Computed values

Task: estimate the r2SCAN meta-GGA result for Ti₉Zr₅S₂₈ (P2/m, #10).
Answer: electronic contribution to the dielectric constant 12.12